DFT results

Calculations on CuNiVZn (space group #99) with r2SCAN (remark: The state that began with all its spins parallel has lost its moments, and lies 44 meV per spin above this order in r2SCAN, which is far less than parallel spins do in the model. So its spins don't follow the model, and none of these values can be relied on) yield a mean V spin magnetic moment including the spin polarization it induces of 1.38 μB. Calculations on Ag2LaSb2Sr (space group #164) with HSE06 yield a lowest zone-center optical phonon frequency (negative if imaginary) of 59.54 cm⁻¹. With r²SCAN+rVV10, we obtain for C12H12Br6N6Re (space group P-1) an effective mass of electrons of 21.00 mₑ. With r2SCAN, we obtain for In2Se2S (space group I41md) a n (E ⊥ c) of 2.235 and an index of refraction for c-polarized light of 2.188. Calculations on the tetragonal AlGaAs2(100) [zincblende (110)]/trigonal Mg3Sb2(0001) interface with r²SCAN+rVV10 yield a work of interfacial separation of 0.93 J m⁻², a shortest interatomic distance across the interface of 2.54 Å and an interface dipole of 1.52 eV. With r²SCAN+rVV10, we obtain for AgSbSe2 (space group Cm) a PDOS(EF) of silver 4d orbitals per eV per atom of Ag of 0.011, a PDOS(EF) of antimony 5s orbitals per eV per atom of Sb of 0.007, a PDOS(EF) of antimony 5p orbitals per eV per atom of Sb of 0.017 and a PDOS(EF) of selenium 4p orbitals per eV per atom of Se of 0.025. Calculations on indium antimonide-I (under uniaxial strain of +1.2% in the [110] direction) with LDA yield a lowest zone-center optical phonon frequency (negative if imaginary) of 176.8 cm⁻¹. With r2SCAN, we obtain for MnCd3O4 (space group Pmmm) (remark: not the ground state) a DOS within ~0.2 eV of EF of 0.111 states/eV per atom, a spin polarization ratio near the Fermi energy of 89.96 % and a maximum atom-resolved spin moment of 4.409 μB. With r²SCAN+rVV10, we obtain for Ag2HgSe4Si (space group #121) a Vzz(Ag) of -4.21 ×10²¹ V/m², a ηQ(Ag) of 0.00, a ηQ(Si) of 0.00, a Vzz(Se) of 22.8 ×10²¹ V/m² and a ηQ(Se) of 0.84. Calculations on a single gallium impurity atom in C2TaTi2 (space group #15) with r2SCAN yield a solution energy of Ga relative to its pure element of 2.52 eV, a solution energy of Ga at the solubility limit of 3.79 eV and a relaxation volume of the Ga solute of 11.4 Å³. With r²SCAN+U, we obtain for Fe2K2O5Rb4 (space group #12) a Vzz(K) of -2.14 ×10²¹ V/m², a ηQ(K) of 0.55, a size of the K NMR quadrupolar coupling CQ of 3.13 MHz, a K NQR frequency ν_NQR (highest line) of 1.64 MHz, a Vzz(Fe) of 6.92 ×10²¹ V/m² and a ηQ(Fe) of 0.62. With MN12-SX, we obtain for KN3 (potassium azide) (space group #166) a calculated VBM–CBM gap of 4.46 eV. With GLLB-SC, we obtain for Ag2AlF6Na (space group #225) (under an applied pressure of 4.5 GPa) an effective mass of electrons of 0.54 mₑ. Calculations on AuZn3Zr4 (space group #25) with r2SCAN yield a bulk modulus B0 of 118 GPa. Calculations on Na2MnPa2Se6 (space group C2/m) with r²SCAN+rVV10 shifted to the HSE06 gap yield a lowest photon energy with direct absorption coefficient α_dir ≥ 10 μm⁻¹ of 3.50 eV. Calculations on AlPdY4 (space group #216) with r2SCAN yield an average volume per atom of 26.3 Å^3/atom. Calculations on Ta2Fe (space group P-3m1) with r2SCAN yield a formation energy from the elements of 0.08 eV/atom. Calculations on the Be2CuGaS4 (102) surface (space group #121) (terminated by 2 S, with CuBe2GaS2 beneath, from the bulk band edges) with HSE06 yield a surface electron affinity χ of 2.86 eV. With r2SCAN, we obtain for Ni4AlGe3 (space group Cm) a resistivity–mean free path product along the worst axis of 17.4 ×10⁻¹⁶ Ω m². Calculations on In(OH)3 (space group R-3) with r2SCAN yield an electron effective mass in the ab plane of 0.37 mₑ and an electron effective mass along [001] of 0.36 mₑ. With r²SCAN with HSE06 band edges, we obtain for the lutetium self-interstitial in LuNbO4 (lutetium niobate) (space group #13) a no. of unpaired electrons for defect charge +3 of 0.00, a no. of unpaired electrons for defect charge +2 of 1 and a no. of unpaired electrons for defect charge 0 of 1. Calculations on AsO6TaTe (space group #4) with r²SCAN+rVV10 yield an average volume per atom of 14.6 Å^3/atom. Calculations on Al2As6BGaIn2 (space group #1) (ordered, space group P1, 55% unlike pairs) with PET-OMAD-S+D3(BJ) (machine-learned potential) yield a formation energy from the elements of -0.11 eV/atom. With r²SCAN with independent particles and G0W0's gap, where absorption reaches 1 per μm, we obtain for Hf8O15 (space group #1) (remark: by direct transitions alone, 0.08 eV above the indirect gap) an E(α = 1 μm⁻¹) of 3.01 eV. Calculations on Ba2RhIn (space group Cm) with r²SCAN+rVV10 yield a layer height h from lowest to highest nucleus of 4.23 Å, an interlayer spacing in the crystal of 8.40 Å and a shortest interlayer contact of 4.80 Å. With r2SCAN, we obtain for Al3FeGe2Y3 (space group #189) a modulus of rigidity of 71.8 GPa, a Young's modulus (Y) of 170 GPa, a Poisson's ratio of 0.19, a theoretical density of 5.19 g/cm^3, a bulk modulus of 89.5 GPa and an A^U of 0.31. With r2SCAN, we obtain for CCs3O8V (space group #8) a largest linear electro-optic coefficient of 6.47 pm/V, a largest product of the cubed refractive index and the Pockels coefficient of 28.3 pm/V and a maximum electro-optic figure of merit n³r/ε (ε along the field) of 3.66 pm/V. With r2SCAN, we obtain for Ca2La2In2N (space group I41/amd) a calculated VBM–CBM gap of 0.00 eV. With r²SCAN with HSE06's shift, we obtain for amorphous Ba-doped ZrO2 (14 cation % Ba) (remark: a learned potential made the glass) a calculated Tauc gap of 5.095 eV and a n(633 nm) of 2.103. With HSE06, we obtain for a (11-20)-oriented film of FrLuSe2 (film thickness ~8 Å, plane indexed on the ordered lattice, Rb replacing the outermost Fr atoms) an electron affinity χ of 2.08 eV. With r²SCAN+rVV10 with HSE06 band edges, we obtain for P63mc BeO(10-10) on P42/mnm MgF2(110), fit 2 a valence band offset ΔEv (positive if lower in the substrate) of 2.32 eV and a conduction band offset ΔEc (positive if lower in the substrate) of 2.29 eV. Calculations on Co7Ru5 (space group #156) with BEEF-vdW yield a DOS within ~0.4 eV of EF of 1.109 states/eV per atom, a spin polarization ratio near the Fermi energy of -20.97 % and a maximum atom-resolved spin moment of 1.669 μB.